Task: estimate the DFT-PBE result for SnGeO4 [P2/c].
Answer: unit-cell volume 130.2 Å³ and number of formula units Z 2

Q: What does DFT-PBEsol give for Rb3Ge3BrCl2I6 [Cm]?
A: The unit-cell volume (Z = 2) is 1088 Å³.

Q: What does DFT-r2SCAN give for CaSi(BO3)2 [R-3]?
A: The unit-cell volume (hexagonal axes, 30 atoms) is 282.6 Å³.

Task: estimate the AM05+U result for CaLaPTe [R3m].
Answer: unit-cell volume (hexagonal axes, 12 atoms) 349.2 Å³

Task: estimate the DFT-r2SCAN result for Zr5Rh3H [P63/mcm].
Answer: unit-cell volume 309.6 Å³ and number of atoms in the cell 18

Q: What does HSE12 give for InGa4N3As2 [R3m]?
A: The unit-cell volume (hexagonal axes) is 489.0 Å³ and the number of atoms in the cell is 30.

Task: estimate the DFT-r2SCAN result for MnIr8 [I4/mmm].
Answer: unit-cell volume 253.4 Å³, number of formula units Z 2 and volume per atom 14.08 Å³

Task: estimate the DFT-PBEsol result for CdZnSe2 [P-4m2].
Answer: unit-cell volume 100.2 Å³ and number of formula units Z 1

Q: What does PET-OMAD-S+D3(BJ) (machine-learned potential) give for Al4B3P7 [Cm]?
A: The unit-cell volume (28 atoms) is 441.6 Å³.

Q: What does DFT-HSE06 give for Al3Mo13 [Amm2]?
A: The unit-cell volume is 488.7 Å³ and the number of atoms in the cell is 32.

Q: What does DFT-PBEsol give for CdZnTe2 [I4/mcm]?
A: The unit-cell volume is 395.3 Å³ and the number of atoms in the cell is 16.

Task: estimate the DFT-PBEsol result for NaNbWO6 [P-421m].
Answer: unit-cell volume (18 atoms) 224.5 Å³